{"formula": "Ba6Ag3Au", "sg": "P21/m", "xc": "DFT (r2SCAN)", "energy above the hull (EAH) [meV/atom]": 46, "crystal binding energy relative to isolated atoms [eV atom⁻¹]": 2.71, "D(EF) [per eV per atom]": 0.67, "band-structure Sommerfeld coefficient γ_band [mJ/(mol K²)]": 15.8, "calculated density [g/cm^3]": 5.22, "formation enthalpy with spin-orbit coupling [eV atom⁻¹]": -0.287}